Computed values

Compound; Symmetry; Functional; Result; measured
Ti2S3; R-3; DFT (r2SCAN); "energy above hull 17 meV/atom; cohesive energy 5.27 eV/atom; states at Fermi level 0.58 per eV per atom; unenhanced Sommerfeld coefficient 6.80 mJ/(mol K²); density 3.60 g/cm³"; Ti2S3 (cubic, Fd-3m): density 3.584 g/cm³
ZrScCSe; P-3m1; DFT (r2SCAN); "energy above hull 37 meV/atom; cohesive energy 6.35 eV/atom; states at Fermi level 0.24 per eV per atom; unenhanced Sommerfeld coefficient 2.28 mJ/(mol K²); density 5.73 g/cm³"; -
Pd3AuSn2Sb6; R-3; DFT (r2SCAN); "energy above hull 45 meV/atom; cohesive energy 3.37 eV/atom; states at Fermi level 0.53 per eV per atom; unenhanced Sommerfeld coefficient 14.9 mJ/(mol K²); density 8.65 g/cm³; formation energy with spin-orbit coupling -0.244 eV/atom"; -
UCuLiTe3; P2_1/m; r2SCAN+rVV10; "energy above hull 25 meV/atom; cohesive energy 4.02 eV/atom; states at Fermi level 0.23 per eV per atom; unenhanced Sommerfeld coefficient 3.30 mJ/(mol K²); density 7.34 g/cm³; formation energy with spin-orbit coupling -0.803 eV/atom"; -